Computed values

crystal	symmetry	method	remark	result
TaSbO5	No. 51	PET-MAD-S 1.6 (machine-learned potential)	-	conventional cell volume 192.2 Å³; number of formula units Z 2
HgCu2SiSeS3	No. 8	PBEsol	-	unit cell volume (Z = 2) 312.5 Å³
SrAg2GeP	I4mm	MACE-MPA-0 (machine-learned potential)	-	unit cell volume 211.6 Å³; number of formula units Z 2; volume per atom 21.16 Å³
Ir3Ru	No. 123	PBEsol	-	unit cell volume (Z = 1) 55.46 Å³
sylvanite (AuAgTe4)	-	optB86b-vdW	-	volume of the conventional unit cell (Z = 2) 334.8 Å³
Ni3SnTe4	P63/mmc	r²SCAN+rVV10	-	cell volume (Z = 8) 1369 Å³
AlCoB	No. 139	r2SCAN	-	conventional cell volume 124.7 Å³; number of atoms in the cell 12; volume per atom 10.39 Å³
TiZrVN3	No. 156	PBEsol	-	conventional cell volume 59.04 Å³; number of atoms in the cell 6
rhombohedral Bi	-	BLYP	doubtful: it relaxed to a cell whose proportions differ from the given one's by over 8%	cell volume V (hexagonal axes) 250.8 Å³; number of atoms in the cell 6; volume per atom 41.80 Å³
La5Re3CoO16	P-1	PBE+U	-	unit cell volume 330.0 Å³; number of atoms in the cell 25
wurtzite GaN	-	PBE	-	conventional cell volume (4 atoms) 47.65 Å³
C4H7BrINTe2	No. 9	PBEsol	-	cell volume V (Z = 4) 1017 Å³; volume per atom 15.89 Å³
CrBaSb2	No. 139	PET-OMat-S (machine-learned potential)	-	volume of the unit cell (Z = 4) 498.9 Å³
TaZrSi	No. 62	r2SCAN	-	unit cell volume (12 atoms) 215.2 Å³
Li3P2O2N3	No. 4	r2SCAN	-	unit-cell volume (20 atoms) 189.0 Å³
α-P4S3	-	LDA	-	unit cell volume (56 atoms) 1222 Å³
BiPS4	No. 73	r²SCAN+D3	-	conventional cell volume 2284 Å³; number of formula units Z 16
AlCuCoTa	No. 99	MACE-MPA-0 (machine-learned potential)	-	volume of the unit cell 53.61 Å³; number of atoms in the cell 4
Sn2Cu2Ca	No. 63	r²SCAN-L	-	conventional cell volume 433.8 Å³; number of formula units Z 4; volume per atom 21.69 Å³
CdAu8	No. 139	r2SCAN	-	unit cell volume 319.3 Å³; number of atoms in the cell 18
Al2SrH2	No. 164	r2SCAN	-	cell volume V (5 atoms) 84.25 Å³
Sc2FeRuCo4C2	I4/mmm	r2SCAN	-	unit cell volume (20 atoms) 232.0 Å³
YTlP2Se6	No. 4	r²SCAN+rVV10	-	unit-cell volume 518.2 Å³; number of atoms in the cell 20
Ga3AsSb2	P3m1	r2SCAN	-	volume of the conventional unit cell 161.0 Å³; number of atoms in the cell 6
Ta6ReCo6	R-3m	r2SCAN	-	conventional cell volume (hexagonal axes) 545.2 Å³; number of formula units Z 3; volume per atom 13.98 Å³
InPt2Sc	No. 63	PBEsol	-	unit cell volume (16 atoms) 273.8 Å³
Te	No. 152	rSCAN	-	unit-cell volume (3 atoms) 108.6 Å³
PtFe2Dy2Si5	No. 72	PBE	-	volume of the unit cell 623.2 Å³; number of formula units Z 4
GaNi2Ca	No. 166	r2SCAN	-	unit cell volume (hexagonal axes, Z = 3) 214.1 Å³; volume per atom 17.84 Å³
Sn3Ti2S5Se5	No. 8	rev-vdW-DF2	-	unit cell volume (Z = 2) 696.4 Å³
Ni2BiCuIn8	P422	PET-OMat-S (machine-learned potential)	-	volume of the unit cell 268.6 Å³; number of atoms in the cell 12
MnTcO3	R3c	HSE06	-	conventional cell volume (hexagonal axes) 328.5 Å³; number of formula units Z 6